DFT results

The O vacancy in Cd₄Al₆MoO₁₆ [I4̄3m, cubic] (24g site at (0.14, 0.14, 0.57)) was studied in r²SCAN with HSE06 band edges (remark: further charges may be stable), where its transition level ε(2+/+) measured from the VBM equals 2.90 eV, its transition level ε(2+/+) measured down from the CBM equals 1.85 eV, its transition level ε(+/0) measured from the VBM equals 3.19 eV and its transition level ε(+/0) measured down from the CBM equals 1.56 eV.